Calculated properties

compound; space group; theory; result
orthorhombic ZnHgMg₂Se₄; Pmm2; PBEsol; "cell volume V (8 atoms) 206.4 Å³; volume per atom 25.80 Å³"
perovskite VDyO₃; -; r²SCAN+U; "cell volume V 224.8 Å³; number of atoms in the cell 20"
tetragonal In₂AuPt₅; I4/mmm; optB88-vdW; "cell volume V 271.5 Å³; number of atoms in the cell 16"
La2BiAlO6; P4/mmm; MACE-MPA-0 (machine-learned potential); "cell volume V 142.0 Å³; number of atoms in the cell 10"